According to r2SCAN, Pt5AuZn2 (Pbam, no. 55) has a minimum platinum–zinc bond distance d_min of 2.71 Å, a closest Pt–Pt contact distance of 2.74 Å and a minimum platinum–gold bond distance d_min of 2.76 Å. At the r2SCAN level, LiLa2Ge4Si2 (Cmmm, no. 65) shows a lanthanum 5d density of states at the Fermi energy per eV per lanthanum atom of 0.27, a lanthanum 4f density of states at the Fermi energy per eV per lanthanum atom of 0.069, a germanium 4s density of states at the Fermi energy per eV per germanium atom of 0.027, a germanium 4p density of states at the Fermi energy per eV per germanium atom of 0.30 and a silicon 3p density of states at the Fermi energy per eV per silicon atom of 0.18. At the HSE06 with r²SCAN's spin-orbit shift level, MoxW1−xS2 (x = 0.5)/zirconium disulfide bilayer shows a computed bandgap of ZrS2 of 1.981 eV and a computed bandgap of Mo0.5W0.5S2 of 2.051 eV. According to r2SCAN, Zr2TiNi2 (Immm, no. 71) has an interband ε2 at 3 eV of 16 and an interband ε2 at 5 eV of 7.9.